{"compound": "PbSe(110)/ScAlO3(001) heterostructure", "method": "r2SCAN+rVV10 with HSE06 band edges", "VBO (PbSe − ScAlO3) [eV]": 2.77, "CBO (PbSe − ScAlO3) [eV]": -3.46}
{"compound": "alpha-silicon nitride", "space_group": "P31c, #159", "system": "carbon at the nitrogen position (C_N), site 2a at 0 0 0.29, in the growth that favours it most", "method": "r2SCAN with HSE06 band edges", "ΔH_f (E_F = E_VBM + E_g/2) [eV]": 1.27}
{"compound": "monoclinic BC4HgKN4", "space_group": "P21/c, #14", "method": "DFT (r2SCAN)", "V/N [A^3/atom]": 19.2}
{"compound": "orthorhombic BaLa2O4", "space_group": "Pnma, #62", "system": "lanthanum self-interstitial (La_i), in the growth that favours it most", "method": "r2SCAN with HSE06 band edges", "remark": "further charges may be stable", "E_form at the VBM (q = +3) [eV]": -6.24}
{"compound": "tetragonal Ba5Sn", "space_group": "P4/mmm, #123", "method": "optPBE-vdW", "V/N [A^3/atom]": 54.3}
{"compound": "BaPdS2(110) grown on cubic HfO2(111)", "method": "r2SCAN+rVV10", "interface separation energy [J m-2]": 0.56, "shortest distance across the interface [Å]": 2.63, "interface dipole [eV]": -1.30}
{"compound": "tetragonal Ba2CuO4", "space_group": "I4/mmm, #139", "method": "DFT (r2SCAN)", "lattice vibrational free energy at 50 K [meV per atom]": 46, "lattice vibrational free energy at 100 K [meV per atom]": 43, "lattice vibrational free energy at 200 K [meV per atom]": 30, "lattice vibrational free energy at 298 K [meV per atom]": 8, "lattice vibrational free energy at 600 K [meV per atom]": -101, "lattice vibrational free energy at 1000 K [meV per atom]": -303}
{"compound": "monoclinic C4H6N8S2", "space_group": "P21/c, #14", "method": "r2SCAN+rVV10", "calculated E_g^dir [eV]": 3.59}
{"compound": "monoclinic AgCuGa", "space_group": "C2/m, #12", "method": "DFT (r2SCAN)", "optical dielectric constant (real part, 633 nm)": -15, "imaginary part of the dielectric function at 633 nm": 16}
{"compound": "monoclinic F6MgV", "space_group": "C2/m, #12", "system": "-1% biaxial strain in the (100) plane", "method": "HISS", "net magnetization [μB/atom]": 0.12}
{"compound": "rhombohedral Al6AuGd2Si4", "space_group": "R-3m, #166", "method": "DFT (r2SCAN)", "slope of ln(magnetic moment) vs. ln(volume)": 0.01, "B [GPa]": 88.8}
{"compound": "monoclinic bismuth telluroiodide", "space_group": "P21/m, #11", "system": "hydrogen at an interstitial site (H_i)", "method": "r2SCAN+rVV10 with HSE06 band edges", "remark": "further charges may be stable", "(+1/-1) level relative to the valence band maximum [eV]": 1.23, "(+1/-1) level's depth below the conduction band minimum [eV]": 0.49}
{"compound": "C21H25NO6", "space_group": "P1", "method": "r2SCAN+rVV10", "number of electrons in occupied 2p states per C atom": 2.8, "centre of gravity of the occupied C 2p states with respect to the top of the valence band [eV]": -4.45, "number of electrons in occupied 1s states per H atom": 0.7, "centre of gravity of the occupied H 1s states with respect to the top of the valence band [eV]": -5.13, "number of electrons in occupied 2p states per O atom": 4.4, "centre of gravity of the occupied O 2p states with respect to the top of the valence band [eV]": -3.64}
{"compound": "orthorhombic GeO4Ti", "space_group": "Cmmm, #65", "system": "hydrogen at an interstitial site (H_i), in the growth that favours it most", "method": "r2SCAN with HSE06 band edges", "remark": "further charges may be stable", "E_form at the VBM (q = +1) [eV]": -1.71, "E_form at the VBM (q = 0) [eV]": 1.08}
{"compound": "rhombohedral EuO6SbSr2", "space_group": "R-3, #148", "method": "hybrid DFT (HSE06)", "calculated E_g^dir [eV]": 3.80}
{"compound": "Na4Mn2O5", "space_group": "Fddd", "method": "r2SCAN+U", "nearest-neighbour Mn–O distance [Å]": 1.94, "nearest-neighbour Na–O distance [Å]": 2.26}